Calculated properties

Mg5Ta3N8 in R-3m by DFT-r2SCAN -> N(EF) including spin-orbit coupling 0.16 per eV per atom, E_coh with spin-orbit coupling 5.63 eV per atom
cubic Cs3(NH3)4F3 in #220 by DFT-r2SCAN -> EFG tensor eigenvalue Vzz for Cs -0.78 ×10²¹ V/m², η of the EFG at Cs 0.00, Cs quadrupolar coupling constant CQ (absolute value) 0.065 MHz, highest Cs NQR frequency 0.014 MHz, EFG tensor eigenvalue Vzz for N -6.92 ×10²¹ V/m², η of the EFG at N 0.00
tetragonal Ca5LaCo6N6 in #115 by DFT-r2SCAN -> crystal density 4.74 g cm⁻³, decomposition energy (negative if stable) 35 meV atom⁻¹, crystal binding energy relative to isolated atoms 4.70 eV per atom, electronic DOS g(EF) 0.19 per eV per atom
cubic AlYAg2 in #225 by DFT (LDA) -> bulk elastic modulus 112 GPa
rock-salt LiCl, neutral Cl vacancy defect (VCl), neutral, unpaired electrons: 1 by DFT-r2SCAN (remark: this method missed its lab check) -> formation energy E_f for μ = ½E(isolated Cl2) 5.03 eV
tetragonal InBi in #129, +0.75% shear strain between [100] and [001] by DFT-PBEsol -> lowest Γ-point phonon frequency excluding acoustic modes (imaginary reported as negative) 40.11 cm-1
Ta3Nb3W4Mo4 in Cmmm by DFT-r2SCAN -> lattice parameter a 4.589 Å, unit-cell parameter b 31.64 Å, cell length c 3.202 Å, crystal density 13.86 g cm⁻³, average distance from each atom to its closest neighbor 2.727 Å
tetragonal TlSe, valence-band holes by r2SCAN with spin–orbit coupling (remark: The undoped crystal's own electrons and holes change the coefficient by 10 μV/K or more up to 10¹⁸ per cm³ at 300 K, up to 10¹⁹ at 600 K and up to 10²⁰ at 900 K, and the second set's often at heavier doping and lower temperature too. Those values, of which some even have their sign reversed, hang on the gap, and on giving electrons and holes the same relaxation time. r2SCAN usually makes a gap too narrow. HSE06 gives these bands a gap of 0.44 eV) -> maximum power factor divided by relaxation time at 300 K 3.0 ×10¹⁰ W/(m K² s), maximum power factor divided by relaxation time at 600 K 7.2 ×10¹⁰ W/(m K² s), maximum power factor divided by relaxation time at 900 K 11 ×10¹⁰ W/(m K² s)
rhombohedral MnAl2TiO6 in #146, +0.5% biaxial strain in the (0001) plane by PBEsol+DMFT (remark: not the ground state) -> largest long-lived d-shell local moment in the paramagnetic state 4.824 Bohr magnetons, largest instantaneous d-electron local moment 4.841 Bohr magnetons
monoclinic Ca3Ge2P4 in #14, Si substituting for P (SiP), site 4e at 0.49 0.2 0.77, in the growth that favours it most by r2SCAN with HSE06 band edges -> E_form (EF at midgap) 1.66 eV
tetragonal SrZnPF in #129 by DFT-HSE06 -> calculated minimum direct band gap 1.71 eV, calculated band gap including spin-orbit coupling 1.70 eV
tetragonal Sr2Rh3PtGa4 in #115 by DFT-r2SCAN -> ΔEf -0.78 eV per atom